Computed values

r²SCAN predicts that orthorhombic Ga4IrRh2 in Cmmm, #65 has a DOS at the Fermi level (SOC included) of 0.39 per eV per atom.
r²SCAN predicts that tetragonal Sn4TaTi in I4/mcm, #140 has a DOS at the Fermi level (SOC included) of 0.61 per eV per atom.